## ordered Zr0.5Ti0.5N [No. 12]
PBEsol+DMFT results
electronic heat capacity coefficient γ: 2.404 mJ/(mol K²)